Computed values

When O on F's site in BaZnGaF7 (space group P21/c) (site 4e at 0.02 0.52 0.73) is calculated with r²SCAN with HSE06 band edges, the zero phonon line (electron capture at charge 0) is 4.26 eV, the relaxation energy (electron capture at charge 0) is 1.91 eV, the mean phonon energy (electron capture at charge 0) is 42 meV, the lower bound on the Huang Rhys factor (electron capture at charge 0) is 45.4 and the emission peak if radiative (electron capture at charge 0) is 2.35 eV.

When Sr$_{2}$AgF$_{6}$ (space group No. 64) is calculated with r2SCAN, the vibrational free energy (50 K) is 40 meV/atom, the vibrational free energy (100 K) is 37 meV/atom, the vibrational free energy (200 K) is 22 meV/atom, the vibrational free energy (298 K) is -3 meV/atom, the vibrational free energy (600 K) is -121 meV/atom and the vibrational free energy (1000 K) is -336 meV/atom.

We ran r2SCAN on FrCu(SO$_{4}$)$_{2}$ (space group No. 2) and found that its volume is 15.5 Å³ per atom.

We ran r²SCAN with spin–orbit coupling on hole-type charge carriers in CaYCuSe$_{2}$S (space group No. 63) and found that its Seebeck coefficient at 600 K (doping 1e+18 per cm³) is 635 μV/K, its Seebeck coefficient at 600 K (doping 1e+19 per cm³) is 439 μV/K, its Seebeck coefficient at 600 K (doping 1e+20 per cm³) is 253 μV/K and its Seebeck coefficient at 600 K (doping 1e+21 per cm³) is 110 μV/K.

We ran rVV10 on C6H3Cl2NO2 (space group P21/m) (at 4 GPa) and found that its lowest optical phonon at the zone centre (negative if imaginary) is 33.21 cm⁻¹.

We ran PBEsol on HfZrMoPt (space group No. 99) and found that its elastic Debye temperature is 284.2 K.

We ran r²SCAN+rVV10 on K$_{3}$NaMo$_{2}$O$_{8}$ (space group No. 164) and found that its density is 3.32 g/cm³, its energy above competing phases is 5 meV/atom and its cohesive energy is 5.05 eV/atom.

We ran r2SCAN on tripotassium hydrogen diselenate (space group No. 15) and found that its r2SCAN gap without the coupling is 4.65 eV.